Computed values

| compound | theory | remark | result |
|---|---|---|---|
| Pt (100) [Fm-3m] on NaTmS2 (10-14) [R-3m] | r²SCAN+rVV10 | this method failed a lab check: work of separation | work of separation (WoS) 1.87 J m-2 |
| NbIr3 (110) [Pm-3m] on GaGeTe (0001) [R-3m] | r²SCAN+rVV10 | this method failed a lab check: work of separation | work of separation (WoS) 1.47 J m-2 |
| Ir (001)–Pd2Si (0001) (Fe2P type) interface | r²SCAN+rVV10 | - | interfacial cleavage energy 4.06 J m-2; adhesion work (no more than twice the surface energy of the metal) 4.06 J m-2; wetting angle θ 82 degrees; interfacial spacing d 1.64 Å |
| BN (0001) [P63/mmc] on PbSe (111) [Fm-3m] | r²SCAN+rVV10 | - | work of separation (WoS) 0.220 J m-2; minimum atom–atom distance between film and substrate 3.33 Å; interface dipole barrier -0.240 eV |
| Pd (001)–LiGaO2 (010) (β-NaFeO2 type) interface | r²SCAN+rVV10 | this method failed a lab check: a work of adhesion's change between two substrates | interfacial cleavage energy 1.52 J m-2; adhesion work (no more than twice the surface energy of the metal) 1.52 J m-2; wetting angle θ 106 degrees |
| NaCl (100) [Fm-3m] on CuInSe2 (110) [I-42d] | r²SCAN+rVV10 | - | work of separation (WoS) 0.30 J m-2; minimum atom–atom distance between film and substrate 2.70 Å; interface dipole barrier -1.38 eV |
| RuO2 (101) [P42/mnm] on NiGe (001) [Pnma], fit 2 | r²SCAN+rVV10 | - | work of separation (WoS) 1.74 J m-2; minimum atom–atom distance between film and substrate 1.80 Å; work function of RuO2 minus that of NiGe 0.736 eV |
| Ti2C (100) [Fd-3m] on SrS (100) [Fm-3m] | r²SCAN+rVV10 | this method failed a lab check: work of separation | work of separation (WoS) 0.964 J m-2 |